Simulation summary

[DFT-r2SCAN] WAl2N4(10-10) (space group R-3): surface energy γ = 1.81 J/m²
[r2SCAN+U] MnBeCa2O5 (space group Cmc21): electron effective mass = 1.50 m_0
[HSE06 + SOC] tetragonal silicon(IV) sulfide (space group I-42d), conduction electrons: (S²σ/τ)_max at T = 300 K = 11 ×10¹⁰ W/(m K² s), (S²σ/τ)_max at T = 600 K = 34 ×10¹⁰ W/(m K² s), (S²σ/τ)_max at T = 900 K = 62 ×10¹⁰ W/(m K² s)
[HSEsol, of the electrons alone, at long wavelengths] MgZn4Te5 (space group I-4): birefringence magnitude = 0.000, RI = 2.626
[DFT-r2SCAN] ZnHg3S2Se2 (space group Pmm2), phosphorus replacing sulfur (next to 4 Hg), on 1 of 8 sublattice sites: ΔE_sub = 1.39 eV
[DFT-r2SCAN] PaMgLiS4 (space group Imma): Vzz(Li) = -0.071 ×10²¹ V/m², asymmetry parameter η of the Li EFG tensor = 0.06, absolute value of the nuclear quadrupole coupling constant of lithium = 0.069 MHz, highest pure quadrupole resonance frequency of lithium = 0.035 MHz, Vzz(Mg) = 0.62 ×10²¹ V/m², asymmetry parameter η of the Mg EFG tensor = 0.02
[DFT-r2SCAN] RbCsH2I4 (space group I422): theoretical minimum direct energy gap = 4.325 eV
[DFT-r2SCAN] Ga3Y2La3O12 (space group Ia-3d): formation energy from the elements = -3.21 eV atom⁻¹